Pd3 Zn1 in I4/mmm, tetragonal by PBEsol => volume of the unit cell (Z = 2) 113.8 Å³, volume per atom 14.23 Å³
Br2 Cl5 Cu2 Rb3 in I4/mmm, tetragonal by r2SCAN+U+rVV10 => cell volume V 624.7 Å³, number of atoms in the cell 24
Fe4GaAl3 in Im-3m by PBEsol => volume of the unit cell 184.3 Å³, number of formula units Z 2
NaLi2BiS3 in P3m1 by r2SCAN+rVV10 => cell volume V (Z = 2) 288.5 Å³
Ba1 Cl1 Hf1 P1 in R3m, rhombohedral by PET-OMat-S (machine-learned potential) => unit-cell volume (hexagonal axes, 12 atoms) 305.1 Å³
Te1 Zn1 in P6422, hexagonal by PET-OMat-S (machine-learned potential) => volume of the conventional unit cell (Z = 3) 159.4 Å³, volume per atom 26.56 Å³
Mg1 Se2 Sn1 in P4mm, tetragonal by rev-vdW-DF2 => conventional cell volume 109.1 Å³, number of formula units Z 1, volume per atom 27.27 Å³
Bi2 Mg1 Te4 in R-3m, rhombohedral by r2SCAN+rVV10 => unit cell volume (hexagonal axes, Z = 3) 684.2 Å³
GaAl2N3 in Imm2 by r2SCAN+SOC => cell volume V 128.8 Å³, number of atoms in the cell 12, volume per atom 10.73 Å³
Cd2 Hg1 Te3 in Imm2, orthorhombic by r2SCAN => conventional cell volume (12 atoms) 424.0 Å³
AuAg5 in P4/mmm by PET-MAD-S 1.6 (machine-learned potential) => unit cell volume 105.1 Å³, number of formula units Z 1
S1 Te3 Zn4 in P-43m, cubic by PBE => unit-cell volume 215.7 Å³, number of formula units Z 1
Au1 Rh1 Sc1 Zn1 in F-43m, cubic by r2SCAN => unit cell volume 256.2 Å³, number of atoms in the cell 16
Cu2Ti5O11 in P-1 by r2SCAN => conventional cell volume 465.8 Å³, number of formula units Z 2
alpha-FeSO4 in Cmcm by MACE-MPA-0 (machine-learned potential) => unit cell volume (24 atoms) 295.4 Å³
Pd12 W1 in Im-3, cubic by EAM (force field) => unit-cell volume 413.0 Å³, number of atoms in the cell 26